Simulation summary

PrNiZn (space group P-62m) | r2SCAN meta-GGA | shear modulus μ 28.5 GPa | Young's modulus 76.5 GPa | ν 0.34 | mass per unit volume 7.62 g/cm3 | B 80.8 GPa | elastic anisotropy index Aᵁ 0.42
hexagonal ErIr3B2 (space group P6/mmm) | r2SCAN meta-GGA | shear modulus μ 136 GPa | Young's modulus 349 GPa | ν 0.28 | mass per unit volume 16 g/cm3 | B 268 GPa | elastic anisotropy index Aᵁ 0.40; vs experiment: ErIr3B2 (C2/m): density = 16.16 g/cm³ (calculated from unit cell, X-ray diffraction)
MnIrSi (space group P-62m) | r2SCAN meta-GGA | shear modulus μ 95.6 GPa | Young's modulus 248 GPa | ν 0.29 | mass per unit volume 10.9 g/cm3 | B 198 GPa | elastic anisotropy index Aᵁ 0.11
Nb3Cu2Tl2 (space group P4/mmm) | r2SCAN+U | shear modulus μ 24 GPa | Young's modulus 67 GPa
tetragonal Rh$_2$PtSb (space group P4/mmm, no. 123) | r2SCAN meta-GGA | shear modulus μ 89.8 GPa | Young's modulus 238 GPa | ν 0.32 | mass per unit volume 14 g/cm3 | B 224 GPa | elastic anisotropy index Aᵁ 0.08
BaLaAgTe3 (space group P21/m) | r2SCAN+rVV10 | shear modulus μ 18.3 GPa | Young's modulus 46.8 GPa | ν 0.28 | mass per unit volume 5.96 g/cm3 | B 34.2 GPa | elastic anisotropy index Aᵁ 0.75
tetragonal La$_2$Cu$_4$ZnGa$_3$ (space group P$\bar{4}$m2, no. 115) | r2SCAN meta-GGA | shear modulus μ 27.5 GPa | Young's modulus 75.0 GPa | ν 0.36 | mass per unit volume 7.33 g/cm3 | B 90.6 GPa | elastic anisotropy index Aᵁ 1.0
monoclinic CrSb$_2$O$_6$ (space group C2/c, no. 15) | r2SCAN+U | shear modulus μ 95 GPa | Young's modulus 240 GPa
Nb2Co2GaSb (space group I-42d) | r2SCAN meta-GGA | shear modulus μ 94.7 GPa | Young's modulus 241 GPa | ν 0.27 | mass per unit volume 8.38 g/cm3 | B 177 GPa | elastic anisotropy index Aᵁ 0.06
rhombohedral CdSnSbAs (space group R3m, no. 160) | r2SCAN+rVV10 | shear modulus μ 19.0 GPa | Young's modulus 50.2 GPa | ν 0.32 | mass per unit volume 5.71 g/cm3 | B 46.5 GPa | elastic anisotropy index Aᵁ 1.1
terbium gallium garnet (Tb$_3$Ga$_5$O$_{12}$) | r2SCAN meta-GGA | shear modulus μ 90.4 GPa | Young's modulus 232 GPa | ν 0.28 | mass per unit volume 7.26 g/cm3 | B 179 GPa | elastic anisotropy index Aᵁ 0.01; vs experiment: density = 7.13 g/cm³ (theoretical density)
monoclinic PtCu$_4$Si (space group C2/m, no. 12) | r2SCAN meta-GGA | shear modulus μ 44.3 GPa | Young's modulus 123 GPa | ν 0.39 | mass per unit volume 10.7 g/cm3 | B 183 GPa | elastic anisotropy index Aᵁ 6.6
triclinic Cu$_3$O$_3$F (space group P$\bar{1}$, no. 2) | r2SCAN meta-GGA | shear modulus μ 33.7 GPa | Young's modulus 91.4 GPa | ν 0.36 | mass per unit volume 5.85 g/cm3 | B 95.5 GPa | elastic anisotropy index Aᵁ 5.3
tetragonal ErMo$_2$Al$_4$ (space group I4/mmm, no. 139) | r2SCAN meta-GGA | shear modulus μ 93.9 GPa | Young's modulus 231 GPa | ν 0.23 | mass per unit volume 6.51 g/cm3 | B 143 GPa | elastic anisotropy index Aᵁ 0.25
Mn4Ir7Ge6 (space group Im-3m) | r2SCAN meta-GGA | shear modulus μ 86.0 GPa | Young's modulus 225 GPa | ν 0.31 | mass per unit volume 12.8 g/cm3 | B 193 GPa | elastic anisotropy index Aᵁ 0.19
zinc blende chromium mononitride | r2SCAN meta-GGA | shear modulus μ 97 GPa | Young's modulus 253 GPa; vs experiment: CrN (B1-NaCl, Fm-3m): Young's modulus = 400 GPa
rhombohedral Zr$_2$RhZn$_3$ (space group R$\bar{3}$m, no. 166) | r2SCAN meta-GGA | shear modulus μ 59.9 GPa | Young's modulus 157 GPa | ν 0.31 | mass per unit volume 8.14 g/cm3 | B 135 GPa | elastic anisotropy index Aᵁ 0.38
orthorhombic VNiSb (space group Pnma, no. 62) | r2SCAN meta-GGA | shear modulus μ 48 GPa | Young's modulus 126 GPa
tetragonal Ti$_3$Mo$_5$C$_3$ (space group P4/mmm, no. 123) | r2SCAN meta-GGA | shear modulus μ 123 GPa | Young's modulus 317 GPa
tetragonal Mg$_2$NbRh$_4$In (space group P4/mmm, no. 123) | r2SCAN meta-GGA | shear modulus μ 73.4 GPa | Young's modulus 193 GPa | ν 0.31 | mass per unit volume 9.00 g/cm3 | B 170 GPa | elastic anisotropy index Aᵁ 0.61
Sr2Rh4CuSn3 (space group P-4m2) | r2SCAN meta-GGA | shear modulus μ 32.0 GPa | Young's modulus 87.0 GPa | ν 0.36 | mass per unit volume 7.90 g/cm3 | B 101 GPa | elastic anisotropy index Aᵁ 0.23
orthorhombic ordered RhSb$_{0.5}$As$_{0.5}$ (space group Pmn2$_1$, no. 31) | r2SCAN meta-GGA | shear modulus μ 60.7 GPa | Young's modulus 162 GPa | ν 0.33 | mass per unit volume 9.77 g/cm3 | B 158 GPa | elastic anisotropy index Aᵁ 0.54
Au4In3Sb3 (space group P3m1) | r2SCAN meta-GGA | shear modulus μ 12.0 GPa | Young's modulus 34.2 GPa | ν 0.43 | mass per unit volume 10.3 g/cm3 | B 78.2 GPa | elastic anisotropy index Aᵁ 2.3
monoclinic Al(OH)$_2$I·2H$_2$O (space group C2/c, no. 15) | r2SCAN+rVV10 | shear modulus μ 10.2 GPa | Young's modulus 26.7 GPa | ν 0.31 | mass per unit volume 2.63 g/cm3 | B 20.1 GPa | elastic anisotropy index Aᵁ 3.4